HSE06 run on C10H18 (P21/c) finished: theoretical band gap E_g = 5.89 eV
r²SCAN run on ZnNi4Sc2Ge3 (P-4m2) finished: net magnetic moment μ = 0.00 Bohr magnetons per atom
r2SCAN+rVV10 run on amorphous Al43Sc29Hf28 oxide (remark: a learned potential made the glass) finished: density = 5.442 g cm⁻³, Young's modulus (Y) = 142.428 GPa, average cation CN = 5.472, mean bond length ⟨d⟩ = 1.998 angstrom, per-atom formation energy = -3.535 eV/atom
RPA@r2SCAN run on AgAuMg2 (Fm-3m), initially in the Fm-3m phase finished: E_f = -0.40 eV/atom
r2SCAN+rVV10 run on PdIrTe4 (P2/m) (remark: metallic, and in good metals electrons carry most of the heat) finished: Pugh's ratio B/G = 1.97, longitudinal sound velocity = 3.34 km/s, transverse speed of sound = 1.84 km/s, average acoustic velocity = 2.05 km/s, Θ_D = 210 K, minimum lattice thermal conductivity = 0.46 W/mK
TM run on VKCs2Br6 (Fm-3m) finished: V/N = 34.8 Å³ per atom
r2SCAN with spin–orbit coupling run on zirconium(IV) nitride (Pnma), electron transport finished: thermopower at 300 K for a doping level of 1e+18 cm⁻³ = -651 uV/K, thermopower at 300 K for a doping level of 1e+19 cm⁻³ = -453 uV/K, thermopower at 300 K for a doping level of 1e+20 cm⁻³ = -256 uV/K, thermopower at 300 K for a doping level of 1e+21 cm⁻³ = -66 uV/K
r²SCAN run on MnCr3Hf2 (C2/m) finished: magnetic moment at the Hf site = -0.04 μ_B, magnetic moment at the Mn site = 2.91 μ_B
r2SCAN with HSE06 band edges run on bismuth platinate pyrochlore finished: p-type doping limit above the VBM = 0.95 eV, n-type doping limit below the CBM = 0.76 eV
r2SCAN+rVV10 run on In4SnTe3 (I4/mcm) finished: bulk resistivity times mean free path along the axis where the product is largest = 177 ×10⁻¹⁶ Ω m²
r²SCAN run on In2Ag5Sr (Immm) finished: electric field gradient (EFG) V_zz at strontium nuclei = -2.99 ×10²¹ V/m², asymmetry parameter η of the Sr EFG tensor = 0.73, absolute value of the nuclear quadrupole coupling constant of strontium = 22.1 MHz, position of the highest-frequency peak in the strontium NQR spectrum = 3.51 MHz, electric field gradient (EFG) V_zz at indium nuclei = -11.5 ×10²¹ V/m², asymmetry parameter η of the In EFG tensor = 0.57
r²SCAN run on La2PdAu3Ge4 (P4mm), (112) surface, ending in PdGe over La2Au2Ge2 and, on the other side, ending in Au over Ge finished: γ_avg = 0.96 J/m^2, mean tensile surface stress τ (in-plane average) = 1.5 N/m
r²SCAN run on (1 1 0)-oriented stannite CZTS surface, ZnSnS2-terminated, with Cu2S2 beneath finished: workfunction = 5.40 eV [expt.: Cu2ZnSnS4 (I-4): work function = 4.68 eV (single crystal, slight residual surface contamination, XPS)]
r²SCAN run on MnAu3 (I4/mmm) finished: bulk resistivity times mean free path along the axis where the product is largest = 12.2 ×10⁻¹⁶ Ω m²
r²SCAN run on GaZrHf3Si (C2) finished: E_f = -0.64 eV/atom
GGA-PBEsol run on Cu5V (Cmmm) (remark: not the ground state) finished: bulk elastic modulus = 161 GPa
r2SCAN+rVV10 run on CaY2Bi2 (P4/mbm) finished: E_f = -0.92 eV/atom
r²SCAN run on RuTiZr (Cmcm) finished: ε″ (interband, 3 eV) = 20, ε″ (interband, 5 eV) = 13
r2SCAN+U run on Cs2PuO2F4 (C2/m) finished: O 2p orbital occupancy per atom = 4.3, centre of gravity of the occupied O 2p states with respect to the top of the valence band = -2.51 eV, F 2p orbital occupancy per atom = 5.6, centre of gravity of the occupied F 2p states with respect to the top of the valence band = -2.09 eV
r²SCAN run on NiMoAs2 (P63/mmc) finished: E_f = -0.32 eV/atom
r²SCAN run on CoFe3Pr2Ge4 (P-4m2) finished: V/N = 17.7 Å³ per atom
r2SCAN+rVV10 run on potassium monophosphide (P212121), neutral vacancy on the P sublattice (VP), Wyckoff 4a, (x, y, z) = (0.09, 0.58, 0.53), P-rich chemical potentials finished: defect formation energy = 1.72 eV
r2SCAN+U+rVV10 run on Rb3Mn2Br4Cl3 (Immm) finished: Cl 3p orbital occupancy per atom = 5.7, centre of gravity of the occupied Cl 3p states with respect to the top of the valence band = -2.00 eV
PET-OMATPES (a learned potential that was trained on r2SCAN), at its own relaxed structure and not DFT's run on manganese orthosilicate olivine finished: E_f = -2.44 eV/atom [expt.: formation enthalpy = -1678.5 kJ/mol (tephroite, 298 K)]
r²SCAN run on AuZr6Te2 (P-62m) finished: electric field gradient (EFG) V_zz at tellurium nuclei = -1.58 ×10²¹ V/m², asymmetry parameter η of the Te EFG tensor = 0.00
r2SCAN+U run on Mo2MgO4 (Cm) finished: elastic constant C11 = 166 GPa, elastic constant C12 = 116 GPa, elastic constant C13 = 93.9 GPa, elastic constant C22 = 315 GPa, elastic constant C23 = 138 GPa, elastic constant C33 = 230 GPa
r²SCAN run on NbTi2Si (Cmcm) finished: bulk elastic modulus = 157 GPa
r²SCAN run on Li4CuPu3S8 (R-3m) finished: Cu 3d partial density of states at the Fermi level per eV per Cu atom = 1.23, Pu 6d partial density of states at the Fermi level per eV per Pu atom = 0.074, Pu 5f partial density of states at the Fermi level per eV per Pu atom = 2.18, S 3p partial density of states at the Fermi level per eV per S atom = 0.18
r2SCAN+rVV10 run on Fm-3m TaC(100) with a R-3c Al2O3(01-12) overlayer (remark: an idealized interface; this method failed its lab check) finished: relaxed-ion inverse interface capacitance = -0.5 m²/F, ΔEOT (relaxed ions) = -0.2 angstrom
r2SCAN with spin–orbit coupling run on silicon phosphide (R-3m) (remark: The undoped crystal's own electrons and holes change the coefficient by 10 μV/K or more up to 10¹⁸ per cm³ at 600 K and up to 10¹⁹ at 900 K, and the second set's often at heavier doping and lower temperature too. Those values hang on the gap, and on giving electrons and holes the same relaxation time. r2SCAN usually makes a gap too narrow. HSE06 gives these bands a gap of 1.09 eV) finished: undoped electrical conductivity over relaxation time along the a axis at 600 K = 0.0079 ×10¹⁸ per Ω m s, undoped electrical conductivity over relaxation time along the a axis at 900 K = 0.16 ×10¹⁸ per Ω m s, ratio of c-axis electrical conductivity to relaxation time at 600 K without doping = 0.017 ×10¹⁸ per Ω m s, ratio of c-axis electrical conductivity to relaxation time at 900 K without doping = 0.29 ×10¹⁸ per Ω m s
QSGW run on zinc-blende GaSb (F-43m) finished: QSGW direct band gap = 0.99 eV [expt.: band gap = 0.73 eV (zincblende, 300 K)]
HSE06 run on ditellurium pentoxide (P21212) finished: theoretical smallest valence-to-conduction band separation at the same k-point = 3.31 eV, density = 5.45 g cm⁻³, energy relative to competing phases = -9 meV per atom [expt.: Te2O5 (P21): density = 5.69 g/cm³]